Computed values

## SrMg3Ge2 in C2/m
r²SCAN results
shear modulus: 32.8 GPa
Young's modulus: 80.3 GPa
Poisson ratio: 0.22
density: 3.64 g/cm³
hydrostatic bulk modulus: 48.4 GPa
universal anisotropy index: 0.25

## rhombohedral CuFe$_{5}$(PO$_{4}$)$_{6}$ in #146
r2SCAN+U results
shear modulus: 57.9 GPa
Young's modulus: 154 GPa
Poisson ratio: 0.33
density: 3.57 g/cm³
hydrostatic bulk modulus: 151 GPa
universal anisotropy index: 0.11

## tetragonal RbFeF$_{4}$ in #123
r2SCAN+U results
shear modulus: 16.7 GPa
Young's modulus: 45.5 GPa
Poisson ratio: 0.36
density: 3.71 g/cm³
hydrostatic bulk modulus: 52.9 GPa
universal anisotropy index: 19

## Ta3Co5B2 in P4/mbm
r²SCAN results
shear modulus: 140 GPa
Young's modulus: 356 GPa
Poisson ratio: 0.27
density: 12.4 g/cm³
hydrostatic bulk modulus: 259 GPa
universal anisotropy index: 0.35

## orthorhombic Sc$_{6}$IrIn$_{5}$ in #71
r²SCAN results
shear modulus: 36.9 GPa
Young's modulus: 95.7 GPa
Poisson ratio: 0.30
density: 6.74 g/cm³
hydrostatic bulk modulus: 77.6 GPa

## tetragonal HfPd$_{6}$Sn in #123
r²SCAN results
shear modulus: 76 GPa
Young's modulus: 199 GPa

## cubic Sr$_{3}$Nb$_{4}$O$_{12}$ in #204
r²SCAN results
shear modulus: 105 GPa
Young's modulus: 265 GPa

## tetragonal VCr$_{3}$Rh$_{12}$ in #123
r²SCAN results
shear modulus: 148 GPa
Young's modulus: 369 GPa
Poisson ratio: 0.24
density: 11 g/cm³
hydrostatic bulk modulus: 240 GPa
universal anisotropy index: 0.42

## Hf(CN2)2 in Pbcn
r²SCAN results
shear modulus: 20.0 GPa
Young's modulus: 53.7 GPa
Poisson ratio: 0.34
density: 3.80 g/cm³
hydrostatic bulk modulus: 16.2 GPa
universal anisotropy index: 15

## tetragonal MgCo$_{2}$RhC in #123
r²SCAN results
shear modulus: 92.9 GPa
Young's modulus: 236 GPa
Poisson ratio: 0.27
density: 7.29 g/cm³
hydrostatic bulk modulus: 171 GPa
universal anisotropy index: 0.38

## tetragonal Sr$_{2}$EuCu$_{2}$NbO$_{8}$ in #140
r²SCAN results
shear modulus: 78.6 GPa
Young's modulus: 199 GPa
Poisson ratio: 0.27
density: 6.45 g/cm³
hydrostatic bulk modulus: 140 GPa
universal anisotropy index: 0.41

## euclase (BeAlSiO$_{4}$(OH))
r²SCAN results
shear modulus: 101 GPa
Young's modulus: 249 GPa
Poisson ratio: 0.24
density: 3.09 g/cm³
hydrostatic bulk modulus: 156 GPa
universal anisotropy index: 0.18
observed: density 3.1 g/cm³ (euclase, specific gravity), bulk modulus 159 GPa (euclase, single crystal, isothermal, pressure derivative assumed 4, static compression)